Computed values

Compound  Space group  System  Functional  Remark  Result
C4S6  P21/c  -  PBEsol  -  hole effective mass (harmonic mean over directions) 1.800 m_e
MgHgO₂  P6₃/mmc  -  PBEsol  -  hole effective mass (harmonic mean over directions) 1.361 m_e; polycrystalline shear modulus in the Voigt-Reuss-Hill approximation 28.92 GPa; aggregate Young's modulus Y (VRH) 79.44 GPa; c11 146.0 GPa; c12 49.51 GPa; c13 58.35 GPa
Rb₄Li₄SeSTe₂  I4mm  -  r²SCAN  doubtful  hole effective mass (harmonic mean over directions) 0.931 m_e
MgBeSi₂As₄  I4̄  -  PBEsol  -  hole effective mass (harmonic mean over directions) 0.252 m_e; polycrystalline shear modulus in the Voigt-Reuss-Hill approximation 38.40 GPa; aggregate Young's modulus Y (VRH) 97.64 GPa; c11 106.8 GPa; c12 51.15 GPa
MgZn2Se2Te  P3m1  -  r²SCAN  -  hole effective mass (harmonic mean over directions) 0.395 m_e
Al3PO7  R3m  -  LDA  -  hole effective mass (harmonic mean over directions) 2.627 m_e
C8H12O4  P-1  at 8 GPa  rVV10  -  hole effective mass (harmonic mean over directions) 2.034 m_e
LiHfPtIn  F-43m  -  r²SCAN+rVV10  -  hole effective mass (harmonic mean over directions) 0.542 m_e
Fr₄ZnP₂  R3̄m  -  PBEsol  -  hole effective mass (harmonic mean over directions) 0.852 m_e; polycrystalline shear modulus in the Voigt-Reuss-Hill approximation 6.95 GPa; aggregate Young's modulus Y (VRH) 18.01 GPa; c11 25.18 GPa; c12 10.87 GPa; c13 6.79 GPa
Na₂AgF₃  Immm  -  PBEsol  -  hole effective mass (harmonic mean over directions) 1.968 m_e; polycrystalline shear modulus in the Voigt-Reuss-Hill approximation 19.61 GPa; aggregate Young's modulus Y (VRH) 52.56 GPa; Poisson's ratio (Voigt–Reuss–Hill average) 0.340; polycrystalline longitudinal sound velocity 4.289 km s⁻¹
Mg2Hg2S3Se  P3m1  -  HLE17  -  hole effective mass (harmonic mean over directions) 0.450 m_e
C₄H₄Cl₂  P1̄  1.5 GPa  rVV10  doubtful  hole effective mass (harmonic mean over directions) 2.847 m_e
K₂TlInI₄  P2/m  -  GAM  doubtful  hole effective mass (harmonic mean over directions) 1.313 m_e
Ca₃HfTiO₇  I4mm  16 GPa  LAK  -  hole effective mass (harmonic mean over directions) 1.329 m_e
RbMg₄P₂As  P4/mmm  -  MN15-L  doubtful  hole effective mass (harmonic mean over directions) 0.999 m_e
silver hydrogen fluoride (AgHF₂)  P6₃/mmc  +2.4% biaxial strain parallel to (0001), zero out-of-plane strain  MS1  -  hole effective mass (harmonic mean over directions) 5.618 m_e; strain energy E_s 2.603 meV/atom; mean in-plane normal stress in the tension-positive convention 1.694 GPa